First-principles data

cubic cobalt germanide (Co$_3$Ge) (Pm-3m) / r²SCAN / degree of spin polarisation at the Fermi energy: -48 %
YCo3P2 (C2/m) / r²SCAN / degree of spin polarisation at the Fermi energy: 28 %